[r2SCAN + spin-orbit coupling] Sr2AgBi in Fm-3m (remark: The undoped crystal's own electrons and holes change the coefficient by 10 μV/K or more up to 10¹⁹ per cm³ at 300 K, up to 10²⁰ at 600 K and up to 10²⁰ at 900 K, and the second set's often at heavier doping and lower temperature too. Those values, of which some even have their sign reversed, hang on the gap, and on giving electrons and holes the same relaxation time. r2SCAN usually makes a gap too narrow. HSE06 gives these bands a gap of 0.04 eV): intrinsic conductivity per unit relaxation time (σ/τ) at T = 300 K = 2.1 ×10¹⁸ per Ω m s, intrinsic conductivity per unit relaxation time (σ/τ) at T = 600 K = 8.9 ×10¹⁸ per Ω m s, intrinsic conductivity per unit relaxation time (σ/τ) at T = 900 K = 19 ×10¹⁸ per Ω m s
[r2SCAN + spin-orbit coupling] Sr2Ca3P4 in P21/c (remark: The undoped crystal's own electrons and holes change the coefficient by 10 μV/K or more up to 10¹⁹ per cm³ at 900 K, and the second set's often at heavier doping and lower temperature too. Those values hang on the gap, and on giving electrons and holes the same relaxation time. r2SCAN usually makes a gap too narrow. HSE06 gives these bands a gap of 1.53 eV): electrical conductivity per relaxation time σ/τ of the undoped material in its most conductive direction at 600 K = 0.00079 ×10¹⁸ per Ω m s, electrical conductivity per relaxation time σ/τ of the undoped material in its most conductive direction at 900 K = 0.046 ×10¹⁸ per Ω m s, undoped electrical conductivity over relaxation time along the second principal axis at 600 K = 0.00051 ×10¹⁸ per Ω m s, undoped electrical conductivity over relaxation time along the second principal axis at 900 K = 0.031 ×10¹⁸ per Ω m s, undoped electrical conductivity over relaxation time along the third principal axis at 600 K = 0.00024 ×10¹⁸ per Ω m s, undoped electrical conductivity over relaxation time along the third principal axis at 900 K = 0.012 ×10¹⁸ per Ω m s
[r2SCAN + spin-orbit coupling] MgSb2Se4 in C2/m (remark: The undoped crystal's own electrons and holes change the coefficient by 10 μV/K or more up to 10¹⁸ per cm³ at 900 K, and the second set's often at heavier doping and lower temperature too. Those values hang on the gap, and on giving electrons and holes the same relaxation time. r2SCAN usually makes a gap too narrow. HSE06 gives these bands a gap of 1.21 eV): intrinsic conductivity per unit relaxation time (σ/τ) at T = 600 K = 0.00060 ×10¹⁸ per Ω m s, intrinsic conductivity per unit relaxation time (σ/τ) at T = 900 K = 0.021 ×10¹⁸ per Ω m s
[r2SCAN + spin-orbit coupling] Ca3Cu2Zn2As4 in P-3m1 (remark: The undoped crystal's own electrons and holes change the coefficient by 10 μV/K or more up to 10¹⁸ per cm³ at 300 K, up to 10¹⁹ at 600 K and up to 10²⁰ at 900 K, and the second set's often at heavier doping and lower temperature too. Those values hang on the gap, and on giving electrons and holes the same relaxation time. r2SCAN usually makes a gap too narrow. HSE06 gives these bands a gap of 0.61 eV): intrinsic a-axis conductivity normalised by the relaxation time τ at 300 K = 0.085 ×10¹⁸ per Ω m s, intrinsic a-axis conductivity normalised by the relaxation time τ at 600 K = 1.3 ×10¹⁸ per Ω m s, intrinsic a-axis conductivity normalised by the relaxation time τ at 900 K = 4.3 ×10¹⁸ per Ω m s, intrinsic σ/τ along c at 300 K = 0.0044 ×10¹⁸ per Ω m s, intrinsic σ/τ along c at 600 K = 0.11 ×10¹⁸ per Ω m s, intrinsic σ/τ along c at 900 K = 0.39 ×10¹⁸ per Ω m s
[r2SCAN + spin-orbit coupling] Ga2Te3 (digallium tritelluride) in Imm2 (remark: The undoped crystal's own electrons and holes change the coefficient by 10 μV/K or more up to 10¹⁸ per cm³ at 600 K and up to 10¹⁹ at 900 K, and the second set's often at heavier doping and lower temperature too. Those values, of which some even have their sign reversed, hang on the gap, and on giving electrons and holes the same relaxation time. r2SCAN usually makes a gap too narrow. HSE06 gives these bands a gap of 0.92 eV): intrinsic conductivity per unit relaxation time (σ/τ) at T = 300 K = 0.00011 ×10¹⁸ per Ω m s, intrinsic conductivity per unit relaxation time (σ/τ) at T = 600 K = 0.062 ×10¹⁸ per Ω m s, intrinsic conductivity per unit relaxation time (σ/τ) at T = 900 K = 0.63 ×10¹⁸ per Ω m s
[HSE06 + spin-orbit coupling] ZnSiP in C2/m: intrinsic conductivity per unit relaxation time (σ/τ) at T = 300 K = 0.0015 ×10¹⁸ per Ω m s, intrinsic conductivity per unit relaxation time (σ/τ) at T = 600 K = 0.13 ×10¹⁸ per Ω m s, intrinsic conductivity per unit relaxation time (σ/τ) at T = 900 K = 0.75 ×10¹⁸ per Ω m s
[HSE06 + spin-orbit coupling] grumiplucite (Bi2HgS4) in C2/m: intrinsic conductivity per unit relaxation time (σ/τ) at T = 900 K = 0.0012 ×10¹⁸ per Ω m s
[HSE06 + spin-orbit coupling] BaAu2Te2 in I41/amd: intrinsic a-axis conductivity normalised by the relaxation time τ at 900 K = 0.00020 ×10¹⁸ per Ω m s, intrinsic σ/τ along c at 900 K = 0.00025 ×10¹⁸ per Ω m s
[r2SCAN + spin-orbit coupling] ordered CuGa0.5Al0.5SeS in C2: intrinsic conductivity per unit relaxation time (σ/τ) at T = 900 K = 0.0019 ×10¹⁸ per Ω m s
[r2SCAN + spin-orbit coupling] kesterite Ag2ZnGeSe4 (remark: The undoped crystal's own electrons and holes change the coefficient by 10 μV/K or more up to 10¹⁹ per cm³ at 900 K, and the second set's often at heavier doping and lower temperature too. Those values, of which some even have their sign reversed, hang on the gap, and on giving electrons and holes the same relaxation time. r2SCAN usually makes a gap too narrow. HSE06 gives these bands a gap of 1.23 eV): intrinsic conductivity per unit relaxation time (σ/τ) at T = 600 K = 0.0071 ×10¹⁸ per Ω m s, intrinsic conductivity per unit relaxation time (σ/τ) at T = 900 K = 0.12 ×10¹⁸ per Ω m s
[r2SCAN + spin-orbit coupling] Ba2MgAsP in Cmc21 (remark: The undoped crystal's own electrons and holes change the coefficient by 10 μV/K or more up to 10¹⁸ per cm³ at 900 K, and the second set's often at heavier doping and lower temperature too. Those values hang on the gap, and on giving electrons and holes the same relaxation time. r2SCAN usually makes a gap too narrow. HSE06 gives these bands a gap of 1.37 eV): intrinsic a-axis conductivity normalised by the relaxation time τ at 600 K = 0.00018 ×10¹⁸ per Ω m s, intrinsic a-axis conductivity normalised by the relaxation time τ at 900 K = 0.011 ×10¹⁸ per Ω m s, σb/τ (undoped, 600 K) = 4.1e-05 ×10¹⁸ per Ω m s, σb/τ (undoped, 900 K) = 0.0024 ×10¹⁸ per Ω m s, intrinsic σ/τ along c at 600 K = 5.7e-05 ×10¹⁸ per Ω m s, intrinsic σ/τ along c at 900 K = 0.0040 ×10¹⁸ per Ω m s
[r2SCAN + spin-orbit coupling] HgAl2Te4 in I-4: intrinsic a-axis conductivity normalised by the relaxation time τ at 600 K = 1.6e-05 ×10¹⁸ per Ω m s, intrinsic a-axis conductivity normalised by the relaxation time τ at 900 K = 0.0025 ×10¹⁸ per Ω m s, intrinsic σ/τ along c at 600 K = 1.1e-05 ×10¹⁸ per Ω m s, intrinsic σ/τ along c at 900 K = 0.0015 ×10¹⁸ per Ω m s